DFT results

LiLuMgWO6 in #146 by r2SCAN meta-GGA -> conventional cell volume (hexagonal axes, 30 atoms) 339.0 Å³, volume per atom 11.30 Å³
Sc4O3Se2S in #5 by DFT (PBE) -> conventional cell volume 339.4 Å³, number of atoms in the cell 20
SnGe3O8 in Pmmm by rigid-ion Morse (force field) -> conventional cell volume 120.4 Å³, number of formula units Z 1
WBSe3 in R3m by r2SCAN+rVV10 -> conventional cell volume (hexagonal axes, 30 atoms) 565.8 Å³
zirconium niobium tungsten carbide (ZrNb2WC4) in #12 by r2SCAN meta-GGA -> conventional cell volume (16 atoms) 182.1 Å³, volume per atom 11.38 Å³
Ga3Al3As2Sb4 in P3m1 by PET-OMAD-S (machine-learned potential) -> conventional cell volume 322.6 Å³, number of formula units Z 1
lithium tantalum niobium oxide (Li2TaNbO6) in #146 by PET-OMAD-S (machine-learned potential) -> conventional cell volume (hexagonal axes) 315.0 Å³, number of formula units Z 3
Sc2I3Br3 in #146 by vdW-DF-cx -> conventional cell volume (hexagonal axes) 771.0 Å³, number of atoms in the cell 24, volume per atom 32.12 Å³